Computed values

DFT (r2SCAN) gives La8FeAg2 [C2/m] a N(EF) of 0.96 per eV per atom.
DFT (r2SCAN) predicts that Cr6Rh5Ir [Immm] has a N(EF) of 1.05 per eV per atom.
r²SCAN+rVV10 gives NiMnFeSe3 [P21/m] a N(EF) of 0.53 per eV per atom.
DFT (r2SCAN) gives Ce3YN4 [Cmmm] a N(EF) of 0.86 per eV per atom.
DFT (r2SCAN) gives V4GaPN2 [P-6m2] a N(EF) of 0.61 per eV per atom.
DFT (r2SCAN) gives MgCo2Si [P4/mmm] a N(EF) of 0.23 per eV per atom.
DFT (r2SCAN) gives Zn15Ga [P-6m2] a N(EF) of 0.20 per eV per atom.
DFT (r2SCAN) predicts that Ba5Al5Si [P-6m2] has a N(EF) of 0.30 per eV per atom.
r²SCAN+rVV10 gives CrTeSe4 [C2/m] a N(EF) of 0.15 per eV per atom.
DFT (r2SCAN) gives Cr3N2 [R-3c] a N(EF) of 0.36 per eV per atom.
DFT (r2SCAN) gives HfZr2Sn4Sb2 [C2] a N(EF) of 0.33 per eV per atom.
DFT (r2SCAN) gives Sc6Pd2In [Immm] a N(EF) of 0.77 per eV per atom.
DFT (r2SCAN) gives TaNb2Zn [P4mm] a N(EF) of 0.83 per eV per atom.
DFT (r2SCAN) predicts that Sr2PdIn6 [P-3m1] has a N(EF) of 0.47 per eV per atom.
DFT (r2SCAN) predicts that Zr6MnGe2 [P-62m] has a N(EF) of 0.87 per eV per atom.
DFT (r2SCAN) predicts that Mg3Au2In [P4/mmm] has a N(EF) of 0.30 per eV per atom.
DFT (r2SCAN) predicts that MgHfZrIn [P4/nmm] has a N(EF) of 0.67 per eV per atom.
DFT (r2SCAN) gives CaCoZn3 [Cmcm] a N(EF) of 0.35 per eV per atom.
DFT (r2SCAN) predicts that CoTa4S8 [P63/mmc] has a N(EF) of 0.30 per eV per atom.
DFT (r2SCAN) predicts that YMgRhCu [F-43m] has a N(EF) of 0.64 per eV per atom.
DFT (r2SCAN) predicts that Ca3Au2Sb [P-3m1] has a N(EF) of 0.26 per eV per atom.
r²SCAN+rVV10 predicts that Y3SbSe [Pnma] has a N(EF) of 0.51 per eV per atom.
DFT (r2SCAN) predicts that Y2Au4Zn3In [P-4m2] has a N(EF) of 0.47 per eV per atom.
DFT (r2SCAN) predicts that BaNiCuSb2 [I-4m2] has a N(EF) of 0.37 per eV per atom.